Computed values

## InBr (space group I41/amd, tetragonal)
HSE06+D3 results
cell volume V: 492.2 Å³
number of formula units Z: 8
volume per atom: 30.76 Å³